First-principles data

Na2N in P4/nmm, #129 / r2SCAN+rVV10, harmonic / r2SCAN frequency of the softest cell-doubling mode (imaginary shown as negative): 12 cm^-1 / highest zone-centre mode frequency from r²SCAN, neglecting LO–TO splitting: 1806 cm^-1 / lowest zone-centre optical mode frequency calculated with r2SCAN (negative if imaginary): 26 cm^-1 / maximum phonon energy ħω_max (r²SCAN): 1806 cm^-1